Computed values

Compound & Symmetry & Case & Theory & Result \\
\hline
trigonal CrRbCl₃ & P3₁21, #152 & transition: Curie & r2SCAN+U fit to orders & Curie-Weiss temperature by the fit to orders 458 K; magnon bandwidth by the fit to orders 109 meV; spin-wave stiffness by the fit to orders 227 meV Å² \\
monoclinic ordered RbFe₂Se₁.₅S₁.₅ & Pm, #6 & transition: Néel & r2SCAN+rVV10 fit to orders & Curie-Weiss temperature by the fit to orders -2171 K; magnon bandwidth by the fit to orders 293 meV; magnon speed by the fit to orders 110.7 km/s \\
cubic UNiBa₂O₆ & Fm3̄m, #225 & - & r2SCAN+U fit to orders & Curie-Weiss temperature by the fit to orders 29 K \\
trigonal FeCoCsO₄ & P312, #149 & - & r2SCAN+U fit to orders & Curie-Weiss temperature by the fit to orders -2544 K; magnon speed by the fit to orders 67.1 km/s; mean-field Néel temperature by the fit to orders 2305 K \\
orthorhombic WVCr₂O₈ & Imm2, #44 & - & r2SCAN+U fit to orders & Curie-Weiss temperature by the fit to orders 164 K; spin-wave stiffness by the fit to orders 71 meV Å² \\
tetragonal MnCaSi & P4/nmm, #129 & transition: Néel & r2SCAN fit to orders & Curie-Weiss temperature by the fit to orders -1317 K \\
orthorhombic Mn₄LiAsTe₃ & P222₁, #17 & transition: Néel & r2SCAN+rVV10 fit to orders & Curie-Weiss temperature by the fit to orders -2189 K; magnon bandwidth by the fit to orders 140 meV; magnon speed by the fit to orders 39.5 km/s \\
monoclinic SnMn₃Rb₂As₄ & Cm, #8 & transition: Néel & r2SCAN+rVV10 fit to orders & Curie-Weiss temperature by the fit to orders -1893 K; magnon bandwidth by the fit to orders 192 meV; magnon speed by the fit to orders 23.0 km/s \\
hexagonal Co₂Cs₂O₅ & P6₃, #173 & transition: Curie & r2SCAN+U fit to orders & Curie-Weiss temperature by the fit to orders -2095 K; magnon bandwidth by the fit to orders 197 meV \\
orthorhombic NiKO₂ & P2₁2₁2₁, #19 & transition: Néel & r2SCAN+U fit to orders & Curie-Weiss temperature by the fit to orders -783 K; magnon bandwidth by the fit to orders 136 meV; magnon speed by the fit to orders 39.9 km/s \\